MACE-MPA-0 (machine-learned potential) run on ordered LuAl0.75Ga0.25O3 (No. 146) finished: unit cell volume (hexagonal axes, 60 atoms) = 677.9 Å³
DFT-r2SCAN run on barium zirconium nitride (BaZr2N3) (No. 164) finished: volume of the unit cell (6 atoms) = 87.36 Å³
r2SCAN+rVV10 run on F10Hf2K4O2 (No. 12) finished: cell volume V (Z = 2) = 632.9 Å³, volume per atom = 17.58 Å³
DFT-PBEsol run on yttrium oxyselenide (No. 139) finished: cell volume V (10 atoms) = 171.6 Å³
DFT-r2SCAN run on SrNiPdSi (R3m) finished: volume of the unit cell (hexagonal axes, Z = 3) = 238.1 Å³
PET-OMAD-S (machine-learned potential) run on Cu3Ti-type Cu3Sn finished: unit cell volume = 110.3 Å³, number of atoms in the cell = 8, volume per atom = 13.79 Å³
r2SCAN+rVV10 run on cesium thallium lanthanum oxide (Cs2TlLaO4) (No. 82) finished: volume of the unit cell (16 atoms) = 368.0 Å³
r2SCAN+rVV10 run on CdI2-type hafnium ditelluride finished: unit cell volume (3 atoms) = 92.58 Å³